DFT results

Formula	Space group	experiment	Method	Enthalpy of formation [eV/atom]
InGaB2Sb4	Amm2, #38	-	DFT (r2SCAN)	0.27
CaCu2O3	C2/c, #15	-	DFT (r2SCAN)	-1.54
Ba3La4O9	R32, #155	-	MACE-MPA-0 (machine-learned potential)	-3.20
ScNiSi	Pnma, #62	-	DFT (r2SCAN)	-0.91
BeGeP2	I-42d, #122	-	r²SCAN+rVV10	-0.34
RbScTe2	P63/mmc, #194	-	hybrid DFT (HSE06)	-1.45
Rb2Na2ThTe4	C2/m, #12	-	r²SCAN+rVV10	-1.30
Ba3Zn3Ga2	Cmcm	-	DFT (r2SCAN)	-0.33
SrS3	Aea2, #41	-	DFT (r2SCAN)	-1.20
La4Te3	C2/m, #12	-	r²SCAN+rVV10	-1.51
SrNd2O4	Pnma, #62	-	DFT (r2SCAN)	-3.41
SrPd2GeSi	I4mm, #107	-	DFT (r2SCAN)	-0.75
TmZnSn2	P4/nmm, #129	-	DFT (r2SCAN)	-0.44
La2O3	Pnma, #62	La2O3 (hexagonal, P-3m1): formation enthalpy -428.7 kcal/mol (298.15 K)	DFT-PBEsol	-3.41
Pd3Tl2S2	R-3m	-	DFT (r2SCAN)	-0.42
Ca2Ni6SiC	R-3m, #166	-	DFT (r2SCAN)	-0.30